Th2Co2Tl [Pmmn] by r2SCAN+rVV10 => volume of the unit cell 212.2 Å³, number of atoms in the cell 10